{"compound": "BaO6V2", "space_group": "C222, no. 21", "system": "element: O, face: (0 0 1)", "method": "r2SCAN+U", "energy of a vacancy of O in a face [eV]": 2.76}